r2SCAN+rVV10 predicts that AgSnF7 (space group P-1) has a volume of the unit cell (9 atoms) of 122.7 Å³. r2SCAN+D3(BJ)+SOC gives WAu4 (space group I4/mmm) a volume of the unit cell of 166.2 Å³ and a number of formula units Z of 2.